| compound | space group | method | remark | result |
|---|---|---|---|---|
| SrSnS2 | Cm | PBEsol | - | cell volume 205.0 Å³; number of atoms in the cell 8 |
| VMoO5 | #85 | r2SCAN+D3 | D3 may have made this false | unit cell volume (14 atoms) 181.0 Å³ |
| PbSnSSe | R-3m | r2SCAN+rVV10 | - | unit cell volume (hexagonal axes) 636.1 Å³; number of atoms in the cell 24 |
| Zr2VGe6 | #21 | PET-OMat-S (machine-learned potential) | - | cell volume (Z = 2) 310.4 Å³ |